Simulation summary

1. Sr3AsP (Pnma): r²SCAN volume per atom 31 Å³ per atom
2. cubic YHO (F-43m): r²SCAN mean Bader atomic volume of yttrium 12.8 Å³, mean Bader atomic volume of oxygen 15.2 Å³, mean Bader atomic volume of hydrogen 8.7 Å³
3. tetragonal Rb2CuBr4 (#123): r2SCAN+U+rVV10 absolute value of the nuclear quadrupole coupling constant of copper 28.1 MHz, Cu NQR frequency ν_NQR (highest line) 14.0 MHz, V_zz at the Br nucleus 28.7 ×10²¹ V/m², η of the EFG at Br 0.30, absolute value of the nuclear quadrupole coupling constant of bromine 214 MHz, Br NQR frequency ν_NQR (highest line) 109 MHz
4. CdSe(100) (F-43m)/CuInTe2(001) (I-42d) interface, coincidence cell 2: r2SCAN+rVV10 (remark: not checked against measurements) valence-band offset (CdSe minus CuInTe2) -1.30 eV, conduction-band offset (CdSe minus CuInTe2) -0.67 eV
5. tetragonal BaMnGe (#129): r²SCAN (remark: may be too low, without LO-TO splitting) frequency of the highest phonon mode 201 1/cm
6. YSc6Se7S (P-4m2), middle pair: HSE DOS within ~0.4 eV of E_F 0.399 states/eV per atom
7. hexagonal lanthanum fluoroselenide (LaSeF) (#194): r²SCAN frequency of the highest phonon mode 365 1/cm, highest LO phonon frequency at Γ 365 1/cm, average phonon wavenumber 170 1/cm, Debye temperature from the mean phonon frequency 325 K, width of the widest forbidden frequency range between phonon bands 41 1/cm, zero-point energy correction 31.5 meV/atom
8. orthorhombic Na2Hg3S4 (#61): r²SCAN V_zz at the Na nucleus 0.67 ×10²¹ V/m², η of the EFG at Na 0.13, absolute value of the nuclear quadrupole coupling constant of sodium 1.67 MHz, Na NQR frequency ν_NQR (highest line) 0.839 MHz
9. monoclinic ZnNiAs2O7 (#14): r2SCAN+U hole effective mass at 9° from the a axis 5.4 m_e, hole mass along the b-axis 5.7 m_e, m_h* (9° from c*) 15 m_e
10. monoclinic AuAlS2 (#13): r²SCAN mean Bader atomic volume of gold 23.8 Å³, mean Bader atomic volume of aluminum 4.6 Å³, mean Bader atomic volume of sulfur 23.4 Å³
11. monoclinic CdZn5O6 (#8), neutral vacancy on the oxygen sublattice (site 6 of 6), 24-atom cell, from the pure elements: HSE (remark: doubtful: it includes the strain energy of another functional's geometry) formation enthalpy 4.2 eV
12. orthorhombic K2MgTe2 (#72): r2SCAN+rVV10 m_e* 0.26 m_e